Computed values

orthorhombic ZnAs, temperature: 300, bands: hse06, carriers: electrons, doping: 19 by AMSET without the carriers' screening of phonons (r²SCAN's bands fitted to HSE06's, with spin-orbit coupling) => Seebeck coefficient with 10¹⁹ electrons per cm³ at 300 K by AMSET -252 μV/K
Ga2GeTe (space group I-42d, No. 122), temperature: 300, carriers: electrons, doping: 19 by AMSET, without screening, in r²SCAN with spin-orbit coupling => Seebeck coefficient with 10¹⁹ electrons per cm³ at 300 K by AMSET -109 μV/K